Calculated properties

RPBE gives Ge3NaP3 (Pmc2_1) a unit cell volume of 344.8 Å³, a number of atoms in the cell of 14 and a volume per atom of 24.63 Å³.